Calculated properties

Formula; Symmetry; Case; Method; Remark; Result
luzonite-type InGa3P4; P-43m; P on In's site; r2SCAN with HSE06 band edges; -; "0–0 transition energy for hole capture starting from charge state +1 1.13 eV; reorganisation energy λ for hole capture by a centre of charge +1 0.26 eV; ⟨ħω⟩ (h⁺ capture, initial q = +1) 34 meV; lower bound on the Huang–Rhys factor S for hole capture in charge state +1 7.7; classical activation energy for non-radiative capture of a hole by the defect with charge +1 0.73 eV; emission maximum assuming radiative hole capture by a center of charge +1 0.87 eV"
Ti6ZnBi2; P-62m, hexagonal; -; DFT-r2SCAN; -; "NN Ti–Zn separation 2.51 Å; NN Ti–Bi separation 2.85 Å"
CoAuS2; P63/mmc, hexagonal; at 600 kelvin; DFT-r2SCAN; -; "frequency below which phonons contribute 50% of κL in 100 nm grains 144 cm⁻¹; frequency below which phonons contribute 90% of κL in 100 nm grains 251 cm⁻¹"
PdSe2Br6; P-1; at 3 GPa; HSE06+D3; doubtful: it relaxed to a cell whose proportions differ from the given one's by over 8%; frequency of the lowest Γ-point optical mode (negative values denote imaginary frequencies) 44.51 cm⁻¹
Sc5Si3–Si(111) interface, with segregated O; -; -; DFT-r2SCAN; -; areal energy density of the interface -1.31 J m⁻²
Hf4PtAl; I422; -; DFT-r2SCAN; -; "N(EF) including spin-orbit coupling 0.83 per eV per atom; cohesive energy including spin-orbit coupling 6.03 eV per atom"
VMoP2; P-3m1, trigonal; -; DFT-r2SCAN; -; "shear modulus μ 148 GPa; Young modulus 357 GPa; Poisson's ratio 0.21; crystallographic density Dx 6.28 g/cc; bulk modulus −V(∂P/∂V) 198 GPa; A^U 0.82"
Zr2Pd2AlSb; I-42d; -; HSE06 + spin-orbit coupling; -; "Sa (undoped, 600 K) -306 uV/K; Sa (undoped, 900 K) -237 uV/K; thermopower S (undoped, c direction, 600 K) -560 uV/K; thermopower S (undoped, c direction, 900 K) -414 uV/K"
ZrRhCu2; I4/mmm, tetragonal; -; DFT-r2SCAN; -; "Zr 4d PDOS at EF (states/eV/Zr atom) 0.45; Rh 4d PDOS at EF (states/eV/Rh atom) 0.18; Cu 3d PDOS at EF (states/eV/Cu atom) 0.084"
(103) NaBa3O2 surface; Pmmn, orthorhombic; -; DFT-r2SCAN; -; electron work function 2.22 eV
Sr8PdCu2; C2/m, monoclinic; -; r2SCAN+rVV10; -; crystallographic density Dx 3.30 g/cc
Rb3Na4Au4; Immm, orthorhombic; -; DFT-r2SCAN; -; "luminous transmittance of a 10 nm thick film 63 %; width of the hyperbolic region 0.00 eV; mean ε2 over 800–2500 nm (interband only, no Drude term) 16"
Rb2LiPSe4; Fddd, orthorhombic; -; r2SCAN+rVV10; -; heat of formation -0.98 eV per atom
Cu3Ti4O12; Im-3, cubic; -; DFT-r2SCAN; -; crystallographic density Dx 4.88 g/cc
IrPt3; Cmmm; -; DFT-r2SCAN; -; intrinsic resistivity at 300 K 13.2 uOhm cm
SrLaHfIrO6; Pc, monoclinic; -; DFT-r2SCAN; -; "crystallographic density Dx 8.81 g/cc; E_hull (compound itself excluded from the hull) 56 meV atom⁻¹; cohesive energy Ec 6.55 eV per atom"